| Compound | Space group | Theory | R2SCAN gap with the coupling [eV] |
|---|---|---|---|
| Bi4RuI2 | I4/m | r2SCAN with spin–orbit coupling | 0.60 |
| LiIn4Cl5 | I4/m | r2SCAN with spin–orbit coupling | 2.08 |